compound; symmetry; system; theory; calculated bandgap [eV]; measured
δ′-niobium mononitride; -; +1.2% (0001) biaxial strain; PBE; 0.00; unstrained NbN (δ, cubic, Fm-3m): band gap = 0 eV (a metal, no gap)
Cs2SrPbF6; R-3; -; HSE06; 6.29; -